Crystal	Symmetry	System	Theory	Relative weight of four-phonon processes in the scattering of heat-conducting phonons at 300 K after changing the mass of one atomic species (r2SCAN Boltzmann transport) [%]	Mean free path above which phonons carry half of the heat at 300 K (Boltzmann transport equation, r²SCAN, altered mass for one element) [nm]	κ$_{L}$ along a at 300 K (BTE, r2SCAN, one element's mass modified) [W/mK]	r2SCAN lattice thermal conductivity κ$_{lat}$ in the b direction at 300 K from the Boltzmann transport equation with one element's mass altered [W/mK]	Phonon thermal conductivity in the c direction at 300 K from the BTE with r2SCAN force constants and one element assigned a different mass [W/mK]
Zn$_{2}$MgTe$_{3}$	Cc	temperature: 300, mass of: Mg, mass: 65.4	Boltzmann equation in r2SCAN, with Mg's mass set to 65.4	17.4	271.1	11.17	10.38	10.95